{"compound": "Ni₂PSi", "space_group": "Pmc2₁", "method": "derived from VASP (r2SCAN) and from the RPA on formation and cohesion (on r2SCAN's orbitals)", "excess of the RPA's formation energy over the functional's [eV per atom]": 0.092}